Calculated properties

According to r2SCAN meta-GGA, orthorhombic YCrMoN4 (Cmcm) has a volume per atom of 13.4 Å^3/atom. According to r2SCAN meta-GGA, SrPdCu (P-6m2) has an electric field gradient (EFG) Vzz at strontium nuclei of -4.30 ×10²¹ V/m², an EFG asymmetry parameter η at the Sr site of 0.00, a magnitude of the Sr quadrupole coupling constant of 31.7 MHz, a frequency of the uppermost Sr NQR line of 5.29 MHz, an electric field gradient (EFG) Vzz at palladium nuclei of 5.26 ×10²¹ V/m² and an EFG asymmetry parameter η at the Pd site of 0.00. At the r²SCAN+rVV10 level, triclinic C12H24CuN10O8 (P-1) shows a TCW of -0.34 K. According to r2SCAN meta-GGA, cubic NaHgF3 (P2_13) has a mean phonon frequency ⟨ω⟩ for Na atoms of 203 1/cm, a mean phonon frequency ⟨ω⟩ for Hg atoms of 87 1/cm and a mean phonon frequency ⟨ω⟩ for F atoms of 229 1/cm.